* KNa3RuO5 [C2/m]: r2SCAN meta-GGA electron effective mass 21.00 mₑ
* Hf2Ti2SnS10 [C2/m], +2.4% biaxial strain parallel to (100), zero out-of-plane strain: rev-vdW-DF2 electron effective mass 0.76 mₑ
* Zn2V3O8 [P6_3mc]: r2SCAN+U electron effective mass 4.50 mₑ
* Y3FeAlS7 [P6_3]: r2SCAN meta-GGA electron effective mass 5.50 mₑ